DFT results

Sr3Y3MgS8 (R-3m) / r2SCAN+rVV10 / shear modulus of elasticity 40.7 GPa / elastic modulus (E) 101 GPa / Poisson's coefficient ν 0.25 / theoretical density 3.65 g/cc / hydrostatic bulk modulus 66.8 GPa / AU 0.84
SnBiSbTe (R3m) / r2SCAN+rVV10 / shear modulus of elasticity 24 GPa / elastic modulus (E) 58 GPa
Ti2Pt2In (P42/mnm) / r2SCAN meta-GGA / shear modulus of elasticity 54.7 GPa / elastic modulus (E) 148 GPa / Poisson's coefficient ν 0.36 / theoretical density 11.7 g/cc / hydrostatic bulk modulus 172 GPa / AU 0.12
Sc8Mg (Fmmm) / r2SCAN meta-GGA / shear modulus of elasticity 26.1 GPa / elastic modulus (E) 67.4 GPa / Poisson's coefficient ν 0.29 / theoretical density 2.85 g/cc / hydrostatic bulk modulus 53.6 GPa / AU 3.3